Simulation summary

Cs₂CoO₃ [Cmce], at 300 kelvin by r2SCAN+U => lattice thermal conductivity along the a axis within a single 100 nm grain 1.4 W/mK, lattice thermal conductivity along the b axis within a single 100 nm grain 0.53 W/mK, κ_L along c in a single 100 nm grain 0.61 W/mK
Zr3Ti3Ge2Si [P-62m] by DFT-r2SCAN => zirconium 4d occupation number per atom 3.2, DOS-weighted average of E − E_F over occupied Zr 4d states -1.56 eV, titanium 3d occupation number per atom 2.9, DOS-weighted average of E − E_F over occupied Ti 3d states -1.26 eV, germanium 4s occupation number per atom 1.3, DOS-weighted average of E − E_F over occupied Ge 4s states -8.75 eV